At the r²SCAN+U level, ZnFeO(PO4) in Cc shows a total spin moment per formula unit of 0.00 μB.

At the r²SCAN level, LiIrZn2 intermetallic in Fm-3m shows a total spin moment per formula unit of 0.00 μB.